{"formula": "Cu2BeGeTe4", "sg": "I-4, #82", "xc": "r2SCAN+rVV10", "volume [Å^3/atom]": 25.2}
{"formula": "Mg3RuAu2", "sg": "P4/mmm, #123", "xc": "DFT-PBEsol", "volume [Å^3/atom]": 16.3}
{"formula": "CoPt6Ga", "sg": "P4/mmm", "xc": "DFT-r2SCAN", "volume [Å^3/atom]": 14.7}
{"formula": "W0.5Nb0.5", "sg": "Im-3m, #229", "case": "statistically disordered mixed crystal", "xc": "DFT-r2SCAN", "volume [Å^3/atom]": 16.8}